[r2SCAN] NaCl-type YS, +1.6% biaxial strain in the (001) plane, other dimensions held: mean density of states in a window of roughly ±0.2 eV centred on E_F = 0.454 states/eV per atom, Fermi-surface average of v_F = 8.730 10⁵ m/s, free-carrier plasma energy averaged over all directions = 6.703 eV, bare in-plane plasma frequency ω_p,ab = 6.644 eV, unscreened plasma frequency along c = 6.821 eV, ⟨ρλ⟩ (orientational average) = 10.20 10⁻¹⁶ Ω m²
[PBE] PdPt2Ni (Pmmm), (110) surface, 8.9 Å film: mean density of states in a window of roughly ±0.2 eV centred on E_F = 1.686 states/eV per atom, degree of spin polarisation around E_F = -39.41 %, largest atomic spin magnetic moment = 0.885 μ_B
[PBE] NiAs-type NiTe (P63/mmc): mean density of states in a window of roughly ±0.2 eV centred on E_F = 0.683 states/eV per atom, polycrystalline shear modulus in the Voigt-Reuss-Hill approximation = 36.72 GPa, modulus of elasticity (Hill average) = 98.23 GPa, elastic stiffness constant C11 = 158.7 GPa, elastic stiffness constant C12 = 81.29 GPa, elastic stiffness constant C13 = 71.20 GPa
[optB88-vdW] NbW intermetallic (Cmme, No. 67): mean density of states in a window of roughly ±0.2 eV centred on E_F = 0.600 states/eV per atom, Fermi-surface average of v_F = 6.606 10⁵ m/s